We ran DFT-HSE06 on Rb₂CdP₂O₆ (#166) and found that its calculated least direct gap is 5.24 eV and its calculated band gap with spin-orbit coupling is 5.02 eV.

We ran DFT-r2SCAN on ordered Hf₀.₅Ti₀.₅Rh (#225) and found that its states at Fermi level with spin-orbit coupling is 1.13 per eV per atom and its cohesive energy with spin-orbit coupling is 6.10 eV/atom.

When Co2AgNi5 (P2) (+1.5% biaxial strain in the (001) plane, other dimensions held) is calculated with PET-OMat-S (machine-learned potential), the energy relative to the unstrained cell is 6.583 meV/atom and the mean in-plane stress, positive in tension is 5.780 GPa.

We ran r2SCAN+rVV10 with HSE06 band edges on the Ag₂SiS₃(001)/Ge(100) interface and found that its valence offset (film less substrate) is -1.71 eV and its conduction offset (film less substrate) is 0.129 eV.

When HfZr2InN (P4/mmm) is calculated with DFT-r2SCAN, the permittivity at 633 nm (ε1) is 13 and the permittivity at 633 nm (ε2) is 16.

When a C_O center in CaTe₂O₅ (#14) (lattice site 4e (0.48, 0.61, 0.09), growth environment where the defect forms most readily) is calculated with r2SCAN with HSE06 band edges (remark: further charges may be stable), the formation energy with Fermi level at valence band top (charge -2) is 11.84 eV.

We ran DFT-r2SCAN on La3Pd4Zn4 (Immm) and found that its rms displacement at 298 K (La, a) is 0.110 Å, its rms displacement at 298 K (La, b) is 0.115 Å, its rms displacement at 298 K (La, c) is 0.109 Å, its rms displacement at 298 K (Pd, a) is 0.113 Å, its rms displacement at 298 K (Pd, b) is 0.125 Å and its rms displacement at 298 K (Pd, c) is 0.109 Å.

When 3R-MoSSe (under 6 GPa pressure) is calculated with GFN1-xTB (tight binding) (remark: doubtful: it relaxed to a cell whose proportions differ from the given one's by over 8%), the lowest optical phonon at the zone centre (negative if imaginary) is 183.2 cm⁻¹.

We ran HSE06 + spin-orbit coupling on n-type carriers in ilmenite-type lithium metaarsenate and found that its highest power factor over relaxation time (300 K) is 3.1 ×10¹⁰ W/(m K² s), its highest power factor over relaxation time (600 K) is 8.4 ×10¹⁰ W/(m K² s) and its highest power factor over relaxation time (900 K) is 15 ×10¹⁰ W/(m K² s).

When Tc₂MnSi (#225) is calculated with r2SCAN, with independent particles, the film's extinction coefficient k at 365 nm is 3.63 and the film's refractive index n at 365 nm is 2.96.

When Ba(IO₃)₂·H₂O (#15) is calculated with DFT-r2SCAN, the hole mass (at 9° from c) is 2.7 m_e, the hole mass (at 9° from the normal to the bc plane) is 7.4 m_e and the hole mass (along b) is 24 m_e.

When the WSi₂(001)–Li(110) interface is calculated with r2SCAN+rVV10 (remark: this method failed its lab check), the work of separation is 2.33 J/m², the work of adhesion (at most twice the metal's surface energy) is 1.10 J/m² and the contact angle is 0 degrees.